orthorhombic Ce2LiNiS5 (Cmc2_1) / r2SCAN / quadrupole coupling size (Ni): 17.2 MHz / highest NQR line (Ni): 9.88 MHz
tetragonal CuGaS4Sn (I-4) / r2SCAN / quadrupole coupling size (Ga): 0.400 MHz / highest NQR line (Ga): 0.200 MHz / field gradient Vzz (Sn): -0.31 ×10²¹ V/m² / field gradient's asymmetry (Sn): 0.00 / field gradient Vzz (S): -12.6 ×10²¹ V/m² / field gradient's asymmetry (S): 0.80
rhombohedral NaRb3S8U3 (R-3m) / r2SCAN+rVV10 / quadrupole coupling size (Na): 1.09 MHz / highest NQR line (Na): 0.546 MHz
tetragonal AsCrO6Sc (P4_2nm) / r2SCAN+U / quadrupole coupling size (Cr): 32.7 MHz / highest NQR line (Cr): 16.4 MHz / field gradient Vzz (As): 0.77 ×10²¹ V/m² / field gradient's asymmetry (As): 0.87 / quadrupole coupling size (As): 5.78 MHz / highest NQR line (As): 3.23 MHz
C24H26N2O14Zn2 (P-1) / r2SCAN+rVV10 / quadrupole coupling size (Zn): 7.11 MHz / highest NQR line (Zn): 1.95 MHz
orthorhombic CrMoNi6 (Fmmm) / r2SCAN / quadrupole coupling size (Cr): 3.01 MHz / highest NQR line (Cr): 1.54 MHz
orthorhombic Ga4Sc2Zr (Immm) / r2SCAN / quadrupole coupling size (Zr): 3.68 MHz / highest NQR line (Zr): 1.04 MHz
orthorhombic Ca2O4V (Pbam) / r2SCAN+U / quadrupole coupling size (V): 2.50 MHz / highest NQR line (V): 0.520 MHz
LaInAl3 (Imma) / r2SCAN / quadrupole coupling size (In): 198 MHz / highest NQR line (In): 31.2 MHz
orthorhombic PdRu2Sc8 (Imm2) / r2SCAN / quadrupole coupling size (Pd): 102 MHz / highest NQR line (Pd): 28.8 MHz
tetragonal As2BaNi6 (P4/mmm) / r2SCAN / quadrupole coupling size (As): 19.9 MHz / highest NQR line (As): 9.94 MHz
Li2ThSnBr8 (P-1) / r2SCAN+rVV10 / quadrupole coupling size (Th): 1439 MHz / highest NQR line (Th): 418 MHz / field gradient Vzz (Sn): -7.98 ×10²¹ V/m² / field gradient's asymmetry (Sn): 0.75
rhombohedral Ga2PtSc4Zn (R-3m) / r2SCAN / quadrupole coupling size (Ga): 0.534 MHz / highest NQR line (Ga): 0.267 MHz
orthorhombic AgCaMg (Cmcm) / r2SCAN / quadrupole coupling size (Mg): 6.58 MHz / highest NQR line (Mg): 1.97 MHz / field gradient Vzz (Ag): 4.23 ×10²¹ V/m² / field gradient's asymmetry (Ag): 0.05
CsKHgO2 (I4mm) / r2SCAN / quadrupole coupling size (K): 2.13 MHz / highest NQR line (K): 1.07 MHz
hexagonal CHfSnTi (P-6m2) / r2SCAN / quadrupole coupling size (Ti): 9.86 MHz / highest NQR line (Ti): 2.11 MHz / field gradient Vzz (C): 0.18 ×10²¹ V/m² / field gradient's asymmetry (C): 0.00
C18H22I2N2O7 (C2) / r2SCAN+rVV10 / quadrupole coupling size (I): 1835 MHz / highest NQR line (I): 550 MHz
tetragonal HfInTiZr (P4/nmm) / r2SCAN / quadrupole coupling size (Zr): 36.1 MHz / highest NQR line (Zr): 10.8 MHz / field gradient Vzz (Ti): 0.99 ×10²¹ V/m² / field gradient's asymmetry (Ti): 0.10 / quadrupole coupling size (Ti): 5.90 MHz / highest NQR line (Ti): 1.26 MHz
orthorhombic BaPdSr3 (Cmc2_1) / r2SCAN+rVV10 / quadrupole coupling size (Pd): 58.1 MHz / highest NQR line (Pd): 17.0 MHz
monoclinic BaF5Ti (C2/c) / r2SCAN+U / quadrupole coupling size (Ti): 21.3 MHz / highest NQR line (Ti): 4.50 MHz
rhombohedral Br4ClCs8H3 (R-3m) / r2SCAN+rVV10 / quadrupole coupling size (Cl): 0.673 MHz / highest NQR line (Cl): 0.337 MHz
hexagonal LaSn3V (P6_3/mmc) / r2SCAN / quadrupole coupling size (V): 1.82 MHz / highest NQR line (V): 0.390 MHz / field gradient Vzz (Sn): 6.09 ×10²¹ V/m² / field gradient's asymmetry (Sn): 0.47
tetragonal Ga5InZn (P4/mmm) / r2SCAN / quadrupole coupling size (In): 63.3 MHz / highest NQR line (In): 10.5 MHz
orthorhombic Fe3Ni2Pd (Cmmm) / r2SCAN / quadrupole coupling size (Pd): 6.48 MHz / highest NQR line (Pd): 1.81 MHz
Cs2LaCeS4 (P-3m1) / r2SCAN+rVV10 / quadrupole coupling size (La): 29.4 MHz / highest NQR line (La): 6.31 MHz
MgTi2O2(PO4)2 (Fdd2) / r2SCAN / quadrupole coupling size (Ti): 57.8 MHz / highest NQR line (Ti): 12.2 MHz / field gradient Vzz (P): -3.30 ×10²¹ V/m² / field gradient's asymmetry (P): 0.93
monoclinic LaTe3Zr (C2/m) / r2SCAN+rVV10 / quadrupole coupling size (Zr): 21.0 MHz / highest NQR line (Zr): 6.16 MHz
C24H28B2N4Ni (P-1) / r2SCAN+rVV10 / quadrupole coupling size (B): 0.482 MHz / highest NQR line (B): 0.277 MHz
hexagonal Cl8Cs3Re (P6_3mc) / r2SCAN+rVV10 / quadrupole coupling size (Re): 951 MHz / highest NQR line (Re): 285 MHz
hexagonal Hf3Pt3Zn2 (P6_3/mcm) / r2SCAN / quadrupole coupling size (Zn): 0.928 MHz / highest NQR line (Zn): 0.279 MHz
monoclinic Au6PdSc (C2/m) / r2SCAN / quadrupole coupling size (Pd): 26.7 MHz / highest NQR line (Pd): 7.44 MHz
C16H28O2S2Si4 (P-1) / r2SCAN+rVV10 / quadrupole coupling size (S): 27.1 MHz / highest NQR line (S): 13.8 MHz